{"compound": "NaNCO", "space_group": "R3m", "method": "LDA", "conventional cell volume (hexagonal axes) [Å³]": 155.8, "number of atoms in the cell": 12, "volume per atom [Å³]": 12.98}
{"compound": "BiSbSe3", "space_group": "No. 31", "method": "rVV10", "cell volume (20 atoms) [Å³]": 586.0, "volume per atom [Å³]": 29.30}
{"compound": "Ga3PAs2", "space_group": "No. 8", "method": "GFN1-xTB (tight binding)", "cell volume V (24 atoms) [Å³]": 562.5}
{"compound": "SnCl2F2", "space_group": "No. 139", "method": "r2SCAN+rVV10", "volume of the conventional unit cell [Å³]": 236.2, "number of formula units Z": 2, "volume per atom [Å³]": 23.62}
{"compound": "NaKF2 (sodium potassium fluoride)", "space_group": "No. 166", "method": "GGA-PBEsol", "cell volume (hexagonal axes, 12 atoms) [Å³]": 184.5, "volume per atom [Å³]": 15.37}
{"compound": "zircon-type ScVO4", "space_group": "No. 141", "method": "r2SCANh", "unit cell volume [Å³]": 279.1, "number of formula units Z": 4}
{"compound": "LaYAl2O6 (lanthanum yttrium aluminum oxide)", "space_group": "No. 31", "method": "HSE", "cell volume (20 atoms) [Å³]": 210.6, "volume per atom [Å³]": 10.53}
{"compound": "AuSn3Sb", "space_group": "P21/c", "method": "GGA-PBEsol", "cell volume V (Z = 4) [Å³]": 533.7, "volume per atom [Å³]": 26.68}
{"compound": "Ca2Se3 (calcium selenide)", "space_group": "No. 2", "method": "PET-OMAD-S (machine-learned potential)", "volume of the conventional unit cell (5 atoms) [Å³]": 127.7}
{"compound": "BAl4As4Sb", "space_group": "No. 119", "method": "LDA", "cell volume (20 atoms) [Å³]": 429.9}
{"compound": "LaAuAl4Si2", "space_group": "R-3m", "method": "r²SCAN", "unit-cell volume (hexagonal axes) [Å³]": 490.1, "number of atoms in the cell": 24}
{"compound": "LuRhPtAu intermetallic", "space_group": "No. 47", "method": "r²SCAN", "unit cell volume [Å³]": 67.49, "number of formula units Z": 1, "volume per atom [Å³]": 16.87}